In2GaSe2S (P3m1)
functional: SevenNet-l3i5+D3(BJ) (machine-learned potential)
unit cell volume (Z = 2): 322.3 Å³

Hf$_{3}$ScTi$_{4}$P$_{4}$ (I4mm)
functional: r2SCAN+SOC
volume of the conventional unit cell (24 atoms): 385.8 Å³

Hf$_{2}$Hg (I4/mmm)
functional: PBE
cell volume: 131.5 Å³
number of formula units Z: 2

BaLa2In2Se7 (Pbam)
functional: revPBE+D3
volume of the unit cell: 642.7 Å³
number of formula units Z: 2

Na$_{2}$SrSnTe$_{4}$ (I-42m)
functional: r2SCAN+rVV10
volume of the conventional unit cell: 564.6 Å³
number of formula units Z: 2

Cs2ZrF4Br2 (P4/mmm)
functional: r2SCAN
volume of the unit cell: 234.4 Å³
number of atoms in the cell: 9

Pb$_{6}$Se$_{5}$ (C2/m)
functional: PBEsol
volume of the unit cell (Z = 2): 645.6 Å³
volume per atom: 29.34 Å³

Ba$_{2}$OsInO$_{6}$ (Fm-3m)
functional: PBEsol
remark: not the ground state
unit cell volume: 550.5 Å³
number of atoms in the cell: 40
volume per atom: 13.76 Å³

PbZrCSe (R3m)
functional: LDA
unit-cell volume (hexagonal axes): 263.5 Å³
number of atoms in the cell: 12

ordered In$_{0.4}$Ga$_{0.4}$Al$_{0.2}$N (R3m)
functional: r2SCAN
cell volume V (hexagonal axes, 30 atoms): 384.4 Å³

calcium sulfate (P6$_{4}$22)
functional: r2SCAN
volume of the conventional unit cell (18 atoms): 265.5 Å³
volume per atom: 14.75 Å³

Ag$_{2}$SnGeBr$_{6}$ (R3)
functional: r2SCAN
remark: doubtful: this method may have relaxed the cell to another structure than the given one
cell volume V (hexagonal axes): 972.9 Å³
number of formula units Z: 3

ordered Mg$_{0.5}$Hg$_{0.5}$S (C2/c)
functional: MACE-MPA-0+D3(BJ) (machine-learned potential)
unit cell volume: 339.7 Å³
number of atoms in the cell: 16
volume per atom: 21.23 Å³

Tl2MnSnTe4 (I-42m)
functional: MACE-MPA-0 (machine-learned potential)
cell volume V (Z = 2): 549.2 Å³

NdZnIn (P6$_{3}$/mmc)
functional: r2SCAN
unit-cell volume (6 atoms): 146.6 Å³

zirconia (Pbcn)
functional: r2SCAN
unit cell volume: 149.4 Å³
number of formula units Z: 4